Task: estimate the r²SCAN+U result for Cr2O3F in Pmc21.
Answer: maximum local magnetic moment 2.26 μ_B, magnetisation μ$_{0M}$ 0.91 T, unsigned degree of spin polarisation at E$_{F}$ 100 % and energy of the lowest non-ferromagnetic order relative to the ferromagnetic state 15 meV per magnetic atom

Task: estimate the DFT (PBE) result for potassium tetrafluoromanganate(III) (KMnF$_{4}$) in No. 148.
Answer: maximum local magnetic moment 3.11 μ_B, magnetisation μ$_{0M}$ 0.47 T and energy of the lowest non-ferromagnetic order relative to the ferromagnetic state 11 meV per magnetic atom
Experimentally, KMnF4 (P21/c) has an ordered moment of 3.06 μB (for Mn, low temperature, neutron diffraction).

Task: estimate the r²SCAN+U result for SrMn3O4 in P21/m.
Answer: maximum local magnetic moment 3.97 μ_B, magnetisation μ$_{0M}$ 0.00 T and energy of the lowest non-ferromagnetic order relative to the ferromagnetic state -102 meV per magnetic atom

Task: estimate the DFT (r2SCAN) result for FeCoAlSi in No. 216.
Answer: maximum local magnetic moment 0.65 μ_B, magnetisation μ$_{0M}$ 0.00 T, unsigned degree of spin polarisation at E$_{F}$ 0.0 % and energy of the lowest non-ferromagnetic order relative to the ferromagnetic state -19 meV per magnetic atom